Simulation summary

- Au6Ba2GaSi [Fm-3m, cubic]: r²SCAN mean Bader atomic volume of barium 26.4 Å^3, mean Bader atomic volume of gold 28.6 Å^3, mean Bader atomic volume of gallium 12.8 Å^3, mean Bader atomic volume of silicon 10.2 Å^3
- h-BN [P6_3/mmc, hexagonal], Ru_B, growth conditions most conducive to defect formation: r²SCAN+rVV10 with HSE06 band edges energy of formation for net charge +1 with the electron chemical potential at the VBM 3.99 eV, energy of formation for net charge 0 with the electron chemical potential at the VBM 5.96 eV, energy of formation for net charge -1 with the electron chemical potential at the VBM 9.15 eV, energy of formation for net charge -2 with the electron chemical potential at the VBM 14.41 eV, energy of formation for net charge -3 with the electron chemical potential at the VBM 19.85 eV
- FeRh4 [R-3m, rhombohedral]: r²SCAN magnetic moment 0.69 μB/atom
- Ba2AgAuBi2 [P-6m2]: r²SCAN+rVV10 formation energy -0.85 eV per atom
- ordered BeGe0.5Si0.5As2(110) [I-4, tetragonal], outermost layer As, subsurface BeSi, from the bulk band edges: HSE06 conduction band minimum below the vacuum level 4.24 eV
- Ca2Rh9Y [R-3m, rhombohedral]: r²SCAN C11 250 GPa, C12 123 GPa, C13 97.3 GPa, C33 279 GPa, C44 42.1 GPa, C14 16.3 GPa
- GeMgV [P4/nmm, tetragonal]: HSE06 formation energy -0.31 eV per atom
- Pm-3m SrTiO3(100) on Pm-3m KMgF3(100): r²SCAN+rVV10 interfacial work of separation 1.96 J m⁻², minimum distance across the interface d_min 1.97 Å, interface dipole -0.813 eV
- Bi2O5 [C2/c, monoclinic]: derived from the RPA on formation and cohesion (on r²SCAN's orbitals) random-phase approximation (RPA) formation energy E_f normalized per O atom -1.00 eV
- MoSnTe4 [Cm, monoclinic]: rVV10 K_0 36 GPa
- CaCu2O2 [I4_1/amd, tetragonal]: PBEsol mean atomic volume 12.8 Å³/atom
- Sr(111) bonded to wurtzite-type AlN(11−20): r²SCAN+rVV10 (remark: this method failed its lab check) interfacial work of separation 1.47 J m⁻², adhesion work (no more than twice the surface energy of the metal) 0.86 J m⁻², θ_c 0 deg
- AlCu2Te4Tl [I-42m, tetragonal]: PBEsol lowest ω_opt(Γ) (< 0 if imaginary) 41.86 cm-1, κ_l,avg (300 K) 5.850 W/(m K), lattice contribution to the thermal conductivity normal to the c axis at 300 K 6.263 W/(m K), lattice thermal conductivity in the c direction at 300 K 5.023 W/(m K), isotopically pure lattice thermal conductivity κ_pure at 300 K, averaged over x, y and z 5.914 W/(m K)
- CdHg2S3(100) [Imm2, orthorhombic], film 12.4 angstroms in thickness: vdW-DF3-opt2 E_vac − E_VBM 5.84 eV
- α-Al2O3, N_O–N_O center: HSE06 (remark: the host may rearrange around N_O–N_O(+3)) (3+/2+) CTL above the VBM 0.94 eV, (3+/2+) CTL below the CBM 7.16 eV
- MnNi2O24P6V3 [P1, triclinic]: r²SCAN+U P 3p orbital occupancy per atom 1.0, centroid of the occupied P 3p PDOS (E_VBM = 0) -6.95 eV, O 2p orbital occupancy per atom 5.0, centroid of the occupied O 2p PDOS (E_VBM = 0) -4.75 eV
- F5Fr2Tl [P4/mmm, tetragonal]: HSE06 theoretical energy gap 4.99 eV
- LiGeBO4 [I-4], F on O's site: r²SCAN with HSE06 band edges (remark: further charges may be stable) (1+/1-) CTL above the VBM 4.76 eV, (1+/1-) CTL below the CBM 2.02 eV
- TaV2N [C2/m], (001) surface, 5.6 Å film: r²SCAN (remark: doubtful) work function φ 3.68 eV
- Te3Y2 [C2/m, monoclinic]: HSE06 optical dielectric constant 7.79, refraction index 2.79, optical anisotropy Δn 0.097, sub-gap reflectivity R 0.223, electronic polarizability 28.6 Å³ per formula unit
- AgGeInO4 [I-4, tetragonal]: AM05 (remark: doubtful) harmonic average of the effective mass of holes over crystal directions 3.287 mₑ
- In0.3125Ga0.6875P/Al0.3125Ga0.6875As0.625P0.375 interface (substrate: GaAs(001)): HSE06+SOC conduction-band offset (Al0.3125Ga0.6875As0.625P0.375 minus In0.3125Ga0.6875P) 0.029 eV, valence-band offset (In0.3125Ga0.6875P minus Al0.3125Ga0.6875As0.625P0.375) -0.123 eV, theoretical energy gap of In0.3125Ga0.6875P 1.960 eV, theoretical energy gap of Al0.3125Ga0.6875As0.625P0.375 1.866 eV
- Ca3Ga4Zn4 [Immm, orthorhombic]: r²SCAN ω_p 5.04 eV, rms electron group velocity at E_F 7.04 ×10⁵ m/s, ρ_0 × λ 14.5 ×10⁻¹⁶ Ω m², minimum plasma frequency 3.57 eV, Drude plasma energy (maximum over directions) 6.28 eV, electrical resistivity times electron mean free path (ρ·λ) for transport along the best axis 10.1 ×10⁻¹⁶ Ω m²
- Ti4IrPd [P4/mmm], 193Ir Mössbauer spectrum: r²SCAN δ(Ir) relative to metallic Ir 1.40 mm/s